Simulation summary

Mg2P2Se6 (R-3), P and Se on each other's sites, charge: 0 by r2SCAN+rVV10 => formation energy of a close antisite pair 3.57 eV
YBa$_{3}$B$_{9}$O$_{18}$ (P6$_{3}$/m), pair of Ba_Y and Y_Ba antisite defects, charge: 0 by DFT-r2SCAN => formation energy of a close antisite pair 2.30 eV